When In4BPSb4 (space group R3m, no. 160) is calculated with PET-OMat-S (machine-learned potential), the cell volume (hexagonal axes, 30 atoms) is 945.7 Å³.
We ran r2SCAN+D3(BJ) on Na5CuSb2 (space group R-3m, no. 166) and found that its cell volume V (hexagonal axes, Z = 3) is 614.5 Å³.
We ran r2SCAN+rVV10 on (NH4)2ReCl6 (space group Fm-3m, no. 225) and found that its unit cell volume is 933.6 Å³ and its number of atoms in the cell is 68.
We ran SG4 on MgCd2HgSSe3 (space group Pm, no. 6) and found that its volume of the conventional unit cell is 215.5 Å³ and its number of formula units Z is 1.